Calculated properties

ruthenium vanadium chromium nitride (Ru₂VCr₂N₅) (R3m) by r²SCAN (remark: doubtful: it includes the strain energy of another functional's geometry) => ΔEf -0.3 eV atom⁻¹
NiMgAs (F-43m), on the lattice of NiZnAs by GGA-PBEsol => magnetic moment 0.0 μB/atom
rubidium copper tin germanide (Rb₂Cu₆SnGe) (R3m), lattice fixed to that of Rb₂Au₆SnGe by r²SCAN => ⟨dNN⟩ 2.755 Å, d_avg (Cu site to first-shell neighbours) 2.625 Å
CaCuO₅Te (C2/c) by r²SCAN+U => average Bader charge of Ca 1.65 e, average Bader charge of Cu 1.23 e, average Bader charge of Te 3.45 e, average Bader charge of O -1.27 e